orthorhombic LaNiPtY (space group Amm2)
functional: r2SCAN
DOS at EF: 0.73 per eV per atom

tetragonal Co₄ScTi₃ (space group P4/mmm)
functional: r2SCAN+SOC
μ₀M_spin: 0.30 T